At the GGA-PBEsol level, trigonal CaAl<sub>2</sub>Ge<sub>2</sub>O<sub>8</sub> (P-3) shows a lowest optical phonon at the zone centre (negative if imaginary) of 93.64 cm⁻¹, a mean electronic relative permittivity of 2.897, a mean lattice thermal conductivity at 300 K of 3.978 W/(m K), a lattice thermal conductivity across the c axis at 300 K of 4.382 W/(m K), a lattice thermal conductivity along the c axis at 300 K of 3.170 W/(m K) and a mean lattice thermal conductivity at 300 K with a single isotope of each element of 3.999 W/(m K). According to r²SCAN, KMg2Cd2Sb3 (R-3m) has a lowest optical phonon at the zone centre (negative if imaginary) of 35.34 cm⁻¹. According to PET-MAD-S 1.6 (machine-learned potential), InB3As2Sb2 (R3m) has a lowest optical phonon at the zone centre (negative if imaginary) of 42.30 cm⁻¹. According to PET-OMat-S (machine-learned potential), tetragonal TaAu (P4/mmm) (in the unit cell of TaPt) has a lowest optical phonon at the zone centre (negative if imaginary) of 118.0 cm⁻¹. At the GGA-PBEsol level, Cd2Zn2S3Se (Cmm2) (+3.6% uniaxial strain along [010]) shows a lowest optical phonon at the zone centre (negative if imaginary) of 52.30 cm⁻¹. At the MACE-MPA-0 (machine-learned potential) level, trigonal BaLaCd<sub>2</sub>Sn<sub>2</sub> (P-3m1) shows a lowest optical phonon at the zone centre (negative if imaginary) of 26.99 cm⁻¹. According to PET-OMat-S (machine-learned potential), tetragonal La<sub>2</sub>Mn<sub>2</sub>O<sub>3</sub>S<sub>2</sub> (I4/mmm) (in the unit cell of La<sub>2</sub>Fe<sub>2</sub>O<sub>3</sub>S<sub>2</sub>) has a lowest optical phonon at the zone centre (negative if imaginary) of 17.76 cm⁻¹. At the PET-MAD-S 1.6 (machine-learned potential) level, rhombohedral LiZnIn<sub>2</sub> (R-3m) shows a lowest optical phonon at the zone centre (negative if imaginary) of 47.75 cm⁻¹.